Simulation summary

When CoZr6Cl15 (space group Im-3m) is calculated with r2SCAN+rVV10, the unit cell volume is 1054 Å³, the number of atoms in the cell is 44 and the volume per atom is 23.95 Å³.
When PdSiSe (space group Pca2_1, orthorhombic) is calculated with GGA-PBEsol, the unit cell volume is 208.3 Å³ and the number of formula units Z is 4.
When double perovskite NbCoSr2O6 (space group Fm-3m, cubic) is calculated with PET-OMAD-S (machine-learned potential), the unit cell volume (Z = 4) is 459.8 Å³.
We ran PET-OMat-S (machine-learned potential) on Zr2GeSiO8 (space group P-4m2) and found that its unit cell volume is 298.8 Å³ and its number of atoms in the cell is 12.
When Sn5Cu6Y3 (space group Immm, orthorhombic) is calculated with r²SCAN, the unit cell volume is 539.8 Å³, the number of formula units Z is 2 and the volume per atom is 19.28 Å³.
We ran SevenNet-l3i5+D3(BJ) (machine-learned potential) on Mg2GeTiO6 (space group Cc) and found that its unit cell volume is 487.9 Å³ and its number of formula units Z is 4.
We ran PET-OMat-S (machine-learned potential) on Co3PdSi4 (space group Pm, monoclinic) and found that its unit cell volume is 100.6 Å³ and its number of formula units Z is 1.
We ran PET-OMAD-S+D3(BJ) (machine-learned potential) on CdIn2S4 (space group I-42m) and found that its unit cell volume (Z = 2) is 331.9 Å³.
We ran rVV10 on C6HI2N3O6 (space group C2, monoclinic) and found that its unit cell volume is 535.4 Å³ and its number of formula units Z is 2.
We ran rigid-ion Morse (force field) on α-quartz GeO2 (space group P3_221, trigonal) and found that its unit cell volume is 149.6 Å³ and its number of atoms in the cell is 9.
We ran r²SCAN on KBa11Ru3OsH24O3F (space group Pm) and found that its unit cell volume is 642.8 Å³ and its number of formula units Z is 1.
We ran r²SCAN on Al5Pd3La (space group Cmcm, orthorhombic) and found that its unit cell volume (Z = 4) is 666.0 Å³.
We ran r²SCAN on Sc5Lu6TlO18 (space group P2_1/c, monoclinic) and found that its unit cell volume is 732.0 Å³ and its number of atoms in the cell is 60.
When AuAgO2 (space group P2_1/c, monoclinic) is calculated with r²SCAN, the unit cell volume is 115.6 Å³, the number of atoms in the cell is 8 and the volume per atom is 14.45 Å³.
We ran DFT-LDA on KNO3 (space group R3m, rhombohedral) and found that its unit cell volume (hexagonal axes) is 198.9 Å³ and its number of atoms in the cell is 15.
When TaTiGe2 (space group Pmmm, orthorhombic) is calculated with DFT-LDA, the unit cell volume is 61.68 Å³ and the number of atoms in the cell is 4.
We ran GGA-PBEsol on ScTaAl2 (space group Pmn21) and found that its unit cell volume (Z = 2) is 146.2 Å³.
When ZnIr2Sc3 (space group P4/mmm, tetragonal) is calculated with PET-OMat-S (machine-learned potential), the unit cell volume is 104.4 Å³, the number of formula units Z is 1 and the volume per atom is 17.40 Å³.
We ran GGA-PBEsol on Cs2GeBr4ClI (space group I4mm) and found that its unit cell volume (Z = 2) is 622.3 Å³.
We ran r²SCAN on Zn3GaAl5 (space group P3m1) and found that its unit cell volume is 140.2 Å³, its number of formula units Z is 1 and its volume per atom is 15.58 Å³.
We ran GGA-PBE on Co4Nb5P4 (space group I4/m, tetragonal) and found that its unit cell volume (Z = 2) is 348.7 Å³.
When MgHfO3 (space group R3m) is calculated with r²SCAN, the unit cell volume (hexagonal axes, 15 atoms) is 206.4 Å³.
We ran MACE-MPA-0 (machine-learned potential) on LuTe (space group P-6m2, hexagonal) and found that its unit cell volume (2 atoms) is 55.44 Å³ and its volume per atom is 27.72 Å³.
When Al2Te3 (space group I4_1md, tetragonal) is calculated with r²SCAN, the unit cell volume is 717.6 Å³ and the number of atoms in the cell is 20.
We ran HSEsol on Sr2Br3 (space group P63mc) and found that its unit cell volume (20 atoms) is 643.2 Å³.
When OsRbCsO4 (space group I-4, tetragonal) is calculated with DFT-LDA, the unit cell volume (14 atoms) is 336.2 Å³.
We ran GGA-PBEsol on W2HfC3 (space group P-3m1, trigonal) and found that its unit cell volume (6 atoms) is 64.74 Å³.
When ZnHg4S2Se3 (space group Imm2) is calculated with Stillinger-Weber (force field), the unit cell volume is 515.6 Å³ and the number of atoms in the cell is 20.
When Pd5Mg (space group Cmmm, orthorhombic) is calculated with r²SCAN, the unit cell volume is 180.6 Å³ and the number of formula units Z is 2.
We ran r²SCAN on AgCaSrBa2 (space group P4/mmm, tetragonal) and found that its unit cell volume is 258.7 Å³, its number of formula units Z is 1 and its volume per atom is 51.74 Å³.
When YTaB4 (space group Pbam) is calculated with r²SCAN, the unit cell volume (Z = 4) is 262.6 Å³.
We ran HSE on Os4Sb4TeS3 (space group P1, triclinic) and found that its unit cell volume is 231.4 Å³ and its number of formula units Z is 1.